Calculated properties

La2YGa4 in Immm was studied in r2SCAN, where its imaginary dielectric function ε_2 (interband only) at 0.5 eV equals 28, its imaginary dielectric function ε_2 (interband only) at 0.75 eV equals 26, its imaginary dielectric function ε_2 (interband only) at 1 eV equals 28, its imaginary dielectric function ε_2 (interband only) at 1.25 eV equals 25, its imaginary dielectric function ε_2 (interband only) at 1.5 eV equals 20 and its imaginary dielectric function ε_2 (interband only) at 2 eV equals 18.
Sc3Pd2Pt in P-3m1 was studied in r2SCAN, where its imaginary dielectric function ε_2 (interband only) at 0.5 eV equals 46, its imaginary dielectric function ε_2 (interband only) at 0.75 eV equals 19, its imaginary dielectric function ε_2 (interband only) at 1 eV equals 11, its imaginary dielectric function ε_2 (interband only) at 1.25 eV equals 10, its imaginary dielectric function ε_2 (interband only) at 1.5 eV equals 8.2 and its imaginary dielectric function ε_2 (interband only) at 2 eV equals 5.4.
ScNiZnAl in F-43m was studied in r2SCAN, where its imaginary dielectric function ε_2 (interband only) at 3 eV equals 14 and its imaginary dielectric function ε_2 (interband only) at 5 eV equals 11.
La6GeSb2Se3 in C2/m was studied in r²SCAN+rVV10, where its imaginary dielectric function ε_2 (interband only) at 3 eV equals 7.8 and its imaginary dielectric function ε_2 (interband only) at 5 eV equals 8.0.
SrScIrO6 in P312 was studied in r2SCAN, where its imaginary dielectric function ε_2 (interband only) at 3 eV equals 3.2 and its imaginary dielectric function ε_2 (interband only) at 5 eV equals 0.21.
Within r2SCAN, MgCo6Ge6 in P6/mmm is found to have an imaginary dielectric function ε_2 (interband only) at 3 eV of 12 and an imaginary dielectric function ε_2 (interband only) at 5 eV of 17.
Within r2SCAN, Nb2PdIn in Pmma is found to have an imaginary dielectric function ε_2 (interband only) at 3 eV of 16 and an imaginary dielectric function ε_2 (interband only) at 5 eV of 11.
C14 HfFe2 in P6_3/mmc was studied in r2SCAN, where its imaginary dielectric function ε_2 (interband only) at 3 eV equals 17 and its imaginary dielectric function ε_2 (interband only) at 5 eV equals 7.5.
Pd6BiTe in P4/mmm was studied in r2SCAN, where its imaginary dielectric function ε_2 (interband only) at 3 eV equals 12 and its imaginary dielectric function ε_2 (interband only) at 5 eV equals 6.7.
YPo in Fm-3m was studied in r²SCAN+rVV10, where its imaginary dielectric function ε_2 (interband only) at 0.5 eV equals 9.1, its imaginary dielectric function ε_2 (interband only) at 0.75 eV equals 5.2, its imaginary dielectric function ε_2 (interband only) at 1 eV equals 4.3, its imaginary dielectric function ε_2 (interband only) at 1.25 eV equals 3.7, its imaginary dielectric function ε_2 (interband only) at 1.5 eV equals 3.8 and its imaginary dielectric function ε_2 (interband only) at 2 eV equals 2.9.
Sc2AsSe in P4/mmm was studied in r2SCAN, where its imaginary dielectric function ε_2 (interband only) at 3 eV equals 8.4 and its imaginary dielectric function ε_2 (interband only) at 5 eV equals 9.3.
V6Zn2C in P-62m was studied in r2SCAN, where its imaginary dielectric function ε_2 (interband only) at 0.5 eV equals 51, its imaginary dielectric function ε_2 (interband only) at 0.75 eV equals 46, its imaginary dielectric function ε_2 (interband only) at 1 eV equals 43, its imaginary dielectric function ε_2 (interband only) at 1.25 eV equals 42, its imaginary dielectric function ε_2 (interband only) at 1.5 eV equals 37 and its imaginary dielectric function ε_2 (interband only) at 2 eV equals 27.
Within r2SCAN, PtZnAl2 in Cmcm is found to have an imaginary dielectric function ε_2 (interband only) at 0.5 eV of 48, an imaginary dielectric function ε_2 (interband only) at 0.75 eV of 25, an imaginary dielectric function ε_2 (interband only) at 1 eV of 18, an imaginary dielectric function ε_2 (interband only) at 1.25 eV of 25, an imaginary dielectric function ε_2 (interband only) at 1.5 eV of 32 and an imaginary dielectric function ε_2 (interband only) at 2 eV of 22.
Within r2SCAN, SrMgPdCu in R3m is found to have an imaginary dielectric function ε_2 (interband only) at 3 eV of 5.3 and an imaginary dielectric function ε_2 (interband only) at 5 eV of 2.8.
Within r2SCAN, NaYCu2P2 in P-3m1 is found to have an imaginary dielectric function ε_2 (interband only) at 3 eV of 7.4 and an imaginary dielectric function ε_2 (interband only) at 5 eV of 6.6.
Within r2SCAN, YRhC2 in Amm2 is found to have an imaginary dielectric function ε_2 (interband only) at 0.5 eV of 10, an imaginary dielectric function ε_2 (interband only) at 0.75 eV of 23, an imaginary dielectric function ε_2 (interband only) at 1 eV of 12, an imaginary dielectric function ε_2 (interband only) at 1.25 eV of 6.5, an imaginary dielectric function ε_2 (interband only) at 1.5 eV of 4.8 and an imaginary dielectric function ε_2 (interband only) at 2 eV of 12.